r2SCAN predicts that Y2Rh3Al in #166 has a colour CIELAB (L*) of 80, a colour CIELAB (a*) of 0.00, a colour CIELAB (b*) of -2 and a colour CIELAB (C*) of 2.